Calculations on WNiRu2 (P4/mmm) with r2SCAN yield a nearest-neighbour bond length d(Ni–Ru) of 2.64 angstrom and a nearest-neighbour bond length d(W–Ru) of 2.64 angstrom.